DFT results

| formula | space group | case | method | remark | result |
|---|---|---|---|---|---|
| FeLaF6 | Fm-3m, No. 225 | +1.6% biaxial strain parallel to (110), zero out-of-plane strain | CAM-B3LYP | - | min. optical phonon freq. at Γ (imag. as negative) 57.91 cm^-1 |
| La2RbCsO4 | P-6m2, No. 187 | biaxially strained by +3% in the (0001) plane | r²SCAN | - | min. optical phonon freq. at Γ (imag. as negative) 33.17 cm^-1; ε∞ (isotropic average) 3.695; n_avg (long-wavelength limit, mean over directions) 1.922; birefringence Δn (ne − no) -0.133 |
| AgZn2GaSe4 | I-42m | +2.4% uniaxial strain along [110] | PBEsol | - | min. optical phonon freq. at Γ (imag. as negative) 44.70 cm^-1 |
| Sc6ZnTe2 | P-62m | - | PET-OMat-S (machine-learned potential) | - | min. optical phonon freq. at Γ (imag. as negative) 81.45 cm^-1 |
| ZnPt5 | Cmmm, No. 65 | - | r²SCAN | - | min. optical phonon freq. at Γ (imag. as negative) 89.42 cm^-1 |
| In5NP2As2 | R3m, No. 160 | - | GAM | - | min. optical phonon freq. at Γ (imag. as negative) 36.34 cm^-1 |
| AlRu2Si | Fm-3m, No. 225 | -0.5% [110] uniaxial strain | r²SCAN | - | min. optical phonon freq. at Γ (imag. as negative) 207.0 cm^-1 |
| Cs2HgSnS4 | C2 | - | PBEsol | - | min. optical phonon freq. at Γ (imag. as negative) 31.47 cm^-1; ε∞ (isotropic average) 5.245; n_avg (long-wavelength limit, mean over directions) 2.290 |
| Al4AsSbBi2 | P2/m, No. 10 | under 1 GPa pressure | HSE06 | - | min. optical phonon freq. at Γ (imag. as negative) -25.40 cm^-1 |
| SrMgAu2Ge2 | P-3m1 | - | PBEsol | - | min. optical phonon freq. at Γ (imag. as negative) 53.18 cm^-1; basal-plane ρe-ph at 300 K 27.07 μΩ·cm; phonon-induced electrical resistivity in the c direction at 300 K 49.15 μΩ·cm; λe-ph 0.606; 300 K electron mean free path 6.019 nm |
| ZnMnLa6N2 | I4/mmm, No. 139 | biaxially strained by -1.2% in the (110) plane | r²SCAN | doubtful | min. optical phonon freq. at Γ (imag. as negative) 31.92 cm^-1 |
| CuZn2Pt | Cmmm, No. 65 | - | HISS | - | min. optical phonon freq. at Γ (imag. as negative) 68.42 cm^-1 |
| NbTiC2 | Pmm2, No. 25 | - | PBEsol | - | min. optical phonon freq. at Γ (imag. as negative) 33.15 cm^-1 |
| LaSeCl | Pmmn, No. 59 | - | LDA | - | min. optical phonon freq. at Γ (imag. as negative) 54.63 cm^-1 |
| Nb2AlC2 | Immm, No. 71 | - | HSE06 | - | min. optical phonon freq. at Γ (imag. as negative) 177.6 cm^-1 |
| In7PAs6 | R3m | +2% uniaxial strain along [11-20] | r²SCAN | - | min. optical phonon freq. at Γ (imag. as negative) 25.72 cm^-1 |